The carbon–fluorine complex (C_Si–F_i) in c-Si was studied in HSE, where its binding energy E_b for C_Si^{0} + F_i^{+} ⇌ (C_Si–F_i)^{+} (> 0 is attractive) equals 0.42 eV and its binding energy E_b for C_Si^{0} + F_i^{-} ⇌ (C_Si–F_i)^{-} (> 0 is attractive) equals 0.31 eV. Within HSE, N on P's site next to Zn on In's site in zinc-blende InP (space group F-43m) is found to have a binding energy E_b for N_P^{0} + Zn_In^{-} ⇌ (N_P–Zn_In)^{-} (> 0 is attractive) of -0.07 eV. The aluminum–hafnium complex (Al_Zn–Hf_In) in monoclinic InGaZnO4 (space group P2/m) (alloy with ordered site occupancy) was studied in HSE, where its binding energy E_b for Fermi level at the valence band maximum (> 0 is attractive) equals -0.19 eV, its binding energy E_b for Fermi level in the middle of the gap (> 0 is attractive) equals -0.19 eV, its binding energy E_b for Fermi level at the conduction band minimum (> 0 is attractive) equals -0.19 eV and its binding energy E_b for neutral defects (> 0 is attractive) equals -0.19 eV. Within HSE, the arsenic–gallium complex (As_Ge–Ga_Ge) in α-Ge is found to have a binding energy E_b for As_Ge^{+} + Ga_Ge^{-} ⇌ (As_Ge–Ga_Ge)^{0} (> 0 is attractive) of 0.53 eV.